First-principles data

r2SCAN with HSE06 band edges gives an yttrium-on-hafnium antisite in Y4Hf3O12 (P-1) (on the 2i (0.11, 0.14, 0.91) site) a no-phonon line energy for electron trapping by the defect in charge state 0 of 4.98 eV, a dFC (electron capture, initial charge state 0) of 1.39 eV, an avg. phonon energy (e⁻ capture at q = 0) of 56 meV, a lower limit of the Huang-Rhys parameter for electron capture at q = 0 of 24.6, a classical nonradiative multiphonon (NMP) barrier for electron capture in charge state 0 of 2.33 eV and a luminescence peak if a centre of charge 0 captures an electron radiatively of 3.59 eV. r2SCAN predicts that FrBe2F5 (C2) has an energy above the ground-state hull of 10 meV/atom, a D_calc of 4.28 g/cm3 and a SOC-corrected formation energy of -3.417 eV/atom. r2SCAN+rVV10 predicts that NaCeP2Se6 (P2_1/c) has an on-site magnetic moment m_Ce of 1.00 μ_B. r2SCAN predicts that electron self-trapping in rhodium diarsenide (P2_1/c) (remark: no self-trapped carrier was found) has a self-trapping energy EST of 0.00 eV.